Crystal	Symmetry	System	Functional	Remark	Result
Cu2MgSiSeS3	Cm	electrons	HSE06 with spin–orbit coupling	-	thermopower at 300 K for a doping level of 1e+18 cm⁻³ -319 μV K⁻¹; thermopower at 300 K for a doping level of 1e+19 cm⁻³ -141 μV K⁻¹; thermopower at 300 K for a doping level of 1e+20 cm⁻³ -41 μV K⁻¹
Y₂OS₂	No. 14	mobile electrons	r2SCAN with spin–orbit coupling	-	thermopower at 300 K for a doping level of 1e+18 cm⁻³ -690 μV K⁻¹; thermopower at 300 K for a doping level of 1e+19 cm⁻³ -492 μV K⁻¹; thermopower at 300 K for a doping level of 1e+20 cm⁻³ -297 μV K⁻¹; thermopower at 300 K for a doping level of 1e+21 cm⁻³ -123 μV K⁻¹
Ca₂ZnAsN	No. 11	holes	HSE06 with spin–orbit coupling	-	thermopower at 300 K for a doping level of 1e+18 cm⁻³ 409 μV K⁻¹; thermopower at 300 K for a doping level of 1e+19 cm⁻³ 220 μV K⁻¹; thermopower at 300 K for a doping level of 1e+20 cm⁻³ 79 μV K⁻¹; thermopower at 300 K for a doping level of 1e+21 cm⁻³ 19 μV K⁻¹
magnesium scandium niobium oxide (Mg₂ScNbO₆)	No. 146	holes	HSE06 with spin–orbit coupling	-	thermopower at 300 K for a doping level of 1e+18 cm⁻³ 652 μV K⁻¹; thermopower at 300 K for a doping level of 1e+19 cm⁻³ 455 μV K⁻¹; thermopower at 300 K for a doping level of 1e+20 cm⁻³ 268 μV K⁻¹; thermopower at 300 K for a doping level of 1e+21 cm⁻³ 133 μV K⁻¹
intermetallic Ca₃Ga₅	No. 63	mobile electrons	HSE06 with spin–orbit coupling	-	thermopower at 300 K for a doping level of 1e+20 cm⁻³ 6 μV K⁻¹
Y₃AsO₇	No. 63	mobile electrons	HSE06 with spin–orbit coupling	-	thermopower at 300 K for a doping level of 1e+18 cm⁻³ -441 μV K⁻¹; thermopower at 300 K for a doping level of 1e+19 cm⁻³ -248 μV K⁻¹; thermopower at 300 K for a doping level of 1e+20 cm⁻³ -90 μV K⁻¹; thermopower at 300 K for a doping level of 1e+21 cm⁻³ -26 μV K⁻¹
Sr₂ZnSbP	No. 36	mobile electrons	HSE06 with spin–orbit coupling	-	thermopower at 300 K for a doping level of 1e+18 cm⁻³ -490 μV K⁻¹; thermopower at 300 K for a doping level of 1e+19 cm⁻³ -294 μV K⁻¹; thermopower at 300 K for a doping level of 1e+20 cm⁻³ -112 μV K⁻¹; thermopower at 300 K for a doping level of 1e+21 cm⁻³ -15 μV K⁻¹
iridium sulfide (IrS₂)	No. 62	holes	r2SCAN with spin–orbit coupling	The undoped crystal's own electrons and holes change the coefficient by 10 μV/K or more up to 10¹⁸ per cm³ at 600 K and up to 10²⁰ at 900 K, and the second set's often at heavier doping and lower temperature too. Those values hang on the gap, and on giving electrons and holes the same relaxation time. r2SCAN usually makes a gap too narrow. HSE06 gives these bands a gap of 1.11 eV	thermopower at 300 K for a doping level of 1e+18 cm⁻³ 637 μV K⁻¹; thermopower at 300 K for a doping level of 1e+19 cm⁻³ 439 μV K⁻¹; thermopower at 300 K for a doping level of 1e+20 cm⁻³ 243 μV K⁻¹; thermopower at 300 K for a doping level of 1e+21 cm⁻³ 77 μV K⁻¹
CsK(ClO₄)₂	No. 166	mobile electrons	r2SCAN with spin–orbit coupling	-	thermopower at 300 K for a doping level of 1e+18 cm⁻³ -420 μV K⁻¹; thermopower at 300 K for a doping level of 1e+19 cm⁻³ -228 μV K⁻¹; thermopower at 300 K for a doping level of 1e+20 cm⁻³ -77 μV K⁻¹
Hg2Cd2ZnSe5	I-4m2	electrons	HSE06 with spin–orbit coupling	-	thermopower at 300 K for a doping level of 1e+18 cm⁻³ -172 μV K⁻¹; thermopower at 300 K for a doping level of 1e+19 cm⁻³ -55 μV K⁻¹
LuWO₄Cl	No. 2	holes	r2SCAN with spin–orbit coupling	-	thermopower at 300 K for a doping level of 1e+18 cm⁻³ 704 μV K⁻¹; thermopower at 300 K for a doping level of 1e+19 cm⁻³ 506 μV K⁻¹; thermopower at 300 K for a doping level of 1e+20 cm⁻³ 309 μV K⁻¹; thermopower at 300 K for a doping level of 1e+21 cm⁻³ 114 μV K⁻¹
SrBi2Nb2O9	Cmc21	holes	r2SCAN with spin–orbit coupling	-	thermopower at 300 K for a doping level of 1e+18 cm⁻³ 714 μV K⁻¹; thermopower at 300 K for a doping level of 1e+19 cm⁻³ 516 μV K⁻¹; thermopower at 300 K for a doping level of 1e+20 cm⁻³ 323 μV K⁻¹; thermopower at 300 K for a doping level of 1e+21 cm⁻³ 151 μV K⁻¹
Zn₃Se₂S	No. 9	mobile electrons	r2SCAN with spin–orbit coupling	-	thermopower at 300 K for a doping level of 1e+18 cm⁻³ -252 μV K⁻¹; thermopower at 300 K for a doping level of 1e+19 cm⁻³ -93 μV K⁻¹; thermopower at 300 K for a doping level of 1e+20 cm⁻³ -25 μV K⁻¹
barium palladium hafnium oxide (Ba₂PdHfO₆)	No. 225	mobile electrons	r2SCAN with spin–orbit coupling	-	thermopower at 300 K for a doping level of 1e+18 cm⁻³ -651 μV K⁻¹; thermopower at 300 K for a doping level of 1e+19 cm⁻³ -453 μV K⁻¹; thermopower at 300 K for a doping level of 1e+20 cm⁻³ -257 μV K⁻¹; thermopower at 300 K for a doping level of 1e+21 cm⁻³ -93 μV K⁻¹
barium strontium titanium selenide (BaSrTiSe₄)	No. 11	mobile electrons	r2SCAN with spin–orbit coupling	-	thermopower at 300 K for a doping level of 1e+18 cm⁻³ -600 μV K⁻¹; thermopower at 300 K for a doping level of 1e+19 cm⁻³ -402 μV K⁻¹; thermopower at 300 K for a doping level of 1e+20 cm⁻³ -206 μV K⁻¹; thermopower at 300 K for a doping level of 1e+21 cm⁻³ -39 μV K⁻¹
thallium lead chromium oxide (Tl₂PbCr₂O₈)	No. 166	holes	HSE06 with spin–orbit coupling	-	thermopower at 300 K for a doping level of 1e+18 cm⁻³ 709 μV K⁻¹; thermopower at 300 K for a doping level of 1e+19 cm⁻³ 511 μV K⁻¹; thermopower at 300 K for a doping level of 1e+20 cm⁻³ 314 μV K⁻¹; thermopower at 300 K for a doping level of 1e+21 cm⁻³ 132 μV K⁻¹